Calculated properties

Task: estimate the HSE06+SOC result for Cd0.9375Mg0.0625S/MgS0.25Se0.5625Te0.1875 on Cd0.125Mg0.875Se(001).
Answer: electron barrier from the first layer into the second layer 1.128 eV, hole barrier from the first layer into the second layer -0.251 eV, calculated bandgap of the first layer 2.134 eV and calculated bandgap of the second layer 3.011 eV